Simulation summary

| Compound | Space group | Theory | Remark | Result |
|---|---|---|---|---|
| MgCd2Te3 | P6_3mc | DFT-r2SCAN | - | unit cell volume 417.2 Å³; number of formula units Z 2 |
| La2Ni3Si2 | P2_1/c | DFT-r2SCAN | - | unit cell volume 519.4 Å³; number of atoms in the cell 28 |
| hexagonal diamond elemental silicon | - | Tersoff (force field) | - | unit cell volume 80.00 Å³; number of atoms in the cell 4 |
| V2CH | I4_1/amd | DFT-r2SCAN | - | unit cell volume 135.7 Å³; number of atoms in the cell 16; volume per atom 8.480 Å³ |
| zinc-blende SiGe | F-43m | rVV10 | - | unit cell volume 176.5 Å³; number of atoms in the cell 8 |
| Hf5C4O | R-3m | DFT-PBEsol | - | unit cell volume (hexagonal axes, 30 atoms) 365.0 Å³ |
| Hf3ZrO8 | I-42m | DFT-PBEsol | - | unit cell volume 260.8 Å³; number of formula units Z 2 |
| Ta3Mo5 | R32 | TM | - | unit cell volume (hexagonal axes, Z = 3) 399.8 Å³ |
| FeMoSe4 | P2/c | DFT-r2SCAN | - | unit cell volume 221.1 Å³; number of formula units Z 2 |
| Zn2PdO3 | P4_2/mmc | DFT-HSE06 | - | unit cell volume 145.6 Å³; number of formula units Z 2 |
| Y3Zr3Sb2As4 | P-1 | DFT-HSE06 | - | unit cell volume 282.4 Å³; number of atoms in the cell 12 |
| Zr10Ga3Bi3 | P-62m | DFT-r2SCAN | - | unit cell volume (16 atoms) 352.5 Å³ |
| Ni2IrInB | P4/mmm | DFT-r2SCAN | - | unit cell volume (Z = 1) 63.20 Å³; volume per atom 12.64 Å³ |
| Ni4MnO5 | I4/m | r2SCAN+U | - | unit cell volume 189.8 Å³; number of formula units Z 2 |
| InAl2P3 | I-4m2 | DFT-PBEsol | - | unit cell volume 263.7 Å³; number of atoms in the cell 12 |
| KInO2 | P-3m1 | DFT-PBEsol | - | unit cell volume 58.01 Å³; number of formula units Z 1 |
| epsilon-FeSi-type nickel monosilicide | - | PW91 | - | unit cell volume (8 atoms) 93.07 Å³ |
| Si6GeC5 | P31m | mBEEF | - | unit cell volume (12 atoms) 139.7 Å³ |
| ordered Ge0.2Si0.8 | R-3m | AM05 | - | unit cell volume (hexagonal axes, 30 atoms) 619.1 Å³ |
| BaCuSn3 | I4mm | MACE-MPA-0 (machine-learned potential) | - | unit cell volume (10 atoms) 275.0 Å³ |
| VFePd4 | Cmmm | DFT-r2SCAN | doubtful | unit cell volume 171.8 Å³; number of atoms in the cell 12 |
| AuGaH4 | Cmmm | r2SCAN+rVV10 | - | unit cell volume (Z = 2) 134.1 Å³; volume per atom 11.18 Å³ |
| SnNi2Se3 | P-3m1 | MACE-MPA-0 (machine-learned potential) | - | unit cell volume (Z = 2) 233.2 Å³ |
| Y6SnP2Te3 | C2/m | r2SCAN+rVV10 | - | unit cell volume (Z = 2) 648.7 Å³ |
| GeTiN2 | R-3m | SevenNet-l3i5 (machine-learned potential) | - | unit cell volume (hexagonal axes, Z = 3) 136.6 Å³ |
| ordered CuGaSe0.5Te1.5 | Amm2 | DFT-r2SCAN | - | unit cell volume (32 atoms) 836.2 Å³ |
| ordered ZnSiP1.5Sb0.5 | C2 | HISS | - | unit cell volume 330.3 Å³; number of atoms in the cell 16 |
| AlPS4 (aluminium thiophosphate) | I222 | rev-vdW-DF2 | - | unit cell volume 289.0 Å³; number of atoms in the cell 12 |
| Fe2Ni3Zn | P4/mmm | MACE-MPA-0 (machine-learned potential) | - | unit cell volume 139.7 Å³; number of formula units Z 2; volume per atom 11.64 Å³ |
| SrClF (strontium fluoride chloride) | R-3m | r2SCAN+rVV10 | - | unit cell volume (hexagonal axes) 416.0 Å³; number of formula units Z 6 |
| HfNbC2 | P4/mmm | DFT (LDA) | - | unit cell volume (4 atoms) 45.50 Å³; volume per atom 11.38 Å³ |
| C14 Laves phase TiCr2 | - | revPBE+D3 | - | unit cell volume 154.0 Å³; number of atoms in the cell 12 |